First-principles data

Formula	Symmetry	Theory	Result
tetragonal GaB2N2P	I-4m2	PET-OMat-S (machine-learned potential)	unit cell volume 116.9 Å³; number of formula units Z 2
trigonal PbCs2F6	P-3m1	DFT-LDA	conventional cell volume 160.8 Å³; number of atoms in the cell 9